First-principles data

Compound, Symmetry, Case, Method, Adsorption energy of whole CH4 in r2SCAN [eV]
Zn3Ag2Pr(10-10) slab, P6/mmm, -, DFT-r2SCAN, -0.21
SrNiRhGa2, P4/nmm, (001) surface, DFT-r2SCAN, -0.12